With r²SCAN+rVV10 shifted to the HSE06 gap, we obtain for monoclinic NpI₄ [C2/c] a static refractive index n(0) of 2.28, a high-frequency dielectric constant of 5.21, an index of refraction n for 589 nm light of 2.57, a long-wavelength birefringence of 0.158, a birefringence (λ = 589 nm) of 0.307 and a photon energy hν at the 1 per micron onset of direct absorption of 1.58 eV.

Calculations on tetragonal Bi₂OSe₂ [P4/nmm] with r²SCAN shifted to the HSE06 gap + spin-orbit coupling yield a static refractive index n(0) of 4.83, a high-frequency dielectric constant of 23.3, an index of refraction n for 589 nm light of 3.47, a long-wavelength birefringence of 1.978, a birefringence (λ = 589 nm) of 0.017 and a photon energy hν at the 1 per micron onset of direct absorption of 0.51 eV.

With r²SCAN+rVV10 shifted to the HSE06 gap, we obtain for monoclinic ScIBr₂ [C2/m] a static refractive index n(0) of 2.07, a high-frequency dielectric constant of 4.29, an index of refraction n for 589 nm light of 2.17, a long-wavelength birefringence of 0.099, a birefringence (λ = 589 nm) of 0.132 and an Abbe no. of 14.

With r²SCAN+U shifted to the HSE06 gap, we obtain for orthorhombic CeB₂O₄F [Pbca] a static refractive index n(0) of 1.64, a high-frequency dielectric constant of 2.69, an index of refraction n for 589 nm light of 1.65, a long-wavelength birefringence of 0.069, a birefringence (λ = 589 nm) of 0.071 and an Abbe no. of 82.

With r²SCAN shifted to the HSE06 gap, we obtain for orthorhombic Cs₂Cu(CO₃)₂ [Fdd2] a static refractive index n(0) of 1.64, a high-frequency dielectric constant of 2.67, an index of refraction n for 589 nm light of 1.67, a long-wavelength birefringence of 0.141, a birefringence (λ = 589 nm) of 0.165 and an Abbe no. of 21.

Calculations on triclinic C₁₂H₁₀N₂O₃ [P1̄] with r²SCAN+rVV10 shifted to the HSE06 gap yield a static refractive index n(0) of 1.82, a high-frequency dielectric constant of 3.31, an index of refraction n for 589 nm light of 1.89, a long-wavelength birefringence of 0.445, a birefringence (λ = 589 nm) of 0.534 and an Abbe no. of 13.

Calculations on monoclinic LaCuSe₂ [P2/m] with r²SCAN+rVV10 shifted to the HSE06 gap yield a static refractive index n(0) of 2.80, a high-frequency dielectric constant of 7.85, an index of refraction n for 589 nm light of 3.33, a long-wavelength birefringence of 0.063, a birefringence (λ = 589 nm) of 0.323 and a photon energy hν at the 1 per micron onset of direct absorption of 2.07 eV.

With r²SCAN+rVV10 shifted to the HSE06 gap, we obtain for RbCd3Br7 [C2/m] a static refractive index n(0) of 1.97, a high-frequency dielectric constant of 3.87, an index of refraction n for 589 nm light of 2.03, a long-wavelength birefringence of 0.108, a birefringence (λ = 589 nm) of 0.130 and an Abbe no. of 19.

With r²SCAN shifted to the HSE06 gap, we obtain for cubic TiPdPb [F4̄3m] a static refractive index n(0) of 4.74, a high-frequency dielectric constant of 22.5, an index of refraction n for 589 nm light of 5.27, a photon energy hν at the 1 per micron onset of direct absorption of 1.49 eV, a calculated absorption onset relative to the band gap of 0.90 eV and a photon energy hν at the 10 per micron onset of direct absorption of 1.51 eV.

Calculations on orthorhombic BiHgInS₄ [Imma] with r²SCAN+rVV10 shifted to the HSE06 gap yield a static refractive index n(0) of 2.92, a high-frequency dielectric constant of 8.50, an index of refraction n for 589 nm light of 3.43, a long-wavelength birefringence of 0.067, a birefringence (λ = 589 nm) of 0.183 and a photon energy hν at the 1 per micron onset of direct absorption of 1.96 eV.

Calculations on Ca3ReO6 [P21/c] with r²SCAN shifted to the HSE06 gap yield a static refractive index n(0) of 2.47, a high-frequency dielectric constant of 6.08, a long-wavelength birefringence of 0.456, a birefringence (λ = 589 nm) of 0.521 and a photon energy hν at the 1 per micron onset of direct absorption of 1.33 eV.

With r²SCAN+U shifted to the HSE06 gap, we obtain for orthorhombic CuCoF₅ [Immm] a static refractive index n(0) of 1.79, a high-frequency dielectric constant of 3.20, an index of refraction n for 589 nm light of 1.93, a long-wavelength birefringence of 0.526, a birefringence (λ = 589 nm) of 0.761 and a photon energy hν at the 1 per micron onset of direct absorption of 3.17 eV.